When electrons trapped by the film itself in amorphous Al₃NO₃ is calculated with HSE (remark: this method failed its lab check in oxides; a learned potential made the glass), the σ[ε(-1/-2)] over sites, level referenced to the VBM is 0.36 eV.